DFT results

With r2SCAN, we obtain for MoZr3Nb2N6 (No. 187) a unit-cell volume of 134.1 Å³, a number of formula units Z of 1 and a volume per atom of 11.17 Å³.
With r2SCANh, we obtain for Lu2WO6 (P2/c) a volume of the unit cell of 427.3 Å³ and a number of atoms in the cell of 36.